Simulation summary

MnPtCu2 in P4/mmm / DFT-LDA / unit cell volume 49.81 Å³ / number of formula units Z 1 / volume per atom 12.45 Å³
SrEuPd2As2 in Imm2 / DFT (PBEsol) / unit cell volume 529.7 Å³ / number of formula units Z 4
tungsten triselenide (WSe3) in #221 / GFN1-xTB (tight binding) / unit cell volume (Z = 1) 117.8 Å³ / volume per atom 29.46 Å³
Ca2Pd2Cd in #71 / HISS / unit cell volume (Z = 2) 232.3 Å³